DFT results

According to PBEsol+DMFT, AlCo3Ag (R3m, #160) has an electronic heat capacity coefficient γ of 68.05 mJ/(mol K²).
At the PBEsol+DMFT level, CrAl (P4/nmm) shows an electronic heat capacity coefficient γ of 2.802 mJ/(mol K²).
At the PBEsol+DMFT level, ScIrCoGa (F-43m) shows an electronic heat capacity coefficient γ of 2.168 mJ/(mol K²).
At the PBEsol+DMFT level, LiCo2Si (Fm-3m, #225) (lattice fixed to that of LiRh2Si) shows an electronic heat capacity coefficient γ of 7.100 mJ/(mol K²).